Computed values

CaLaCd2Si2 [Imm2]
functional: r²SCAN+rVV10
cell volume (24 atoms): 576.8 Å³

Mg2AlSi2 [Immm]
functional: LDA
cell volume (Z = 2): 178.4 Å³

TaNbCN [Imm2]
functional: SevenNet-l3i5 (machine-learned potential)
cell volume: 182.3 Å³
number of formula units Z: 4

SrV2O6 [C2/m]
functional: PBEsol
cell volume (Z = 2): 231.7 Å³
volume per atom: 12.87 Å³

BaTiTeO6 [P312]
functional: r2SCAN
cell volume (Z = 1): 136.0 Å³
volume per atom: 15.11 Å³

Fe2RhCo [Cmcm]
functional: MACE-MPA-0 (machine-learned potential)
cell volume (Z = 4): 203.7 Å³

Sr2BiRuO6 [C2/m]
functional: r2SCAN
cell volume (Z = 2): 286.0 Å³

SrGeZnSb2 [Cmc21]
functional: PET-MAD-S 1.6 (machine-learned potential)
cell volume (Z = 4): 548.6 Å³
volume per atom: 27.43 Å³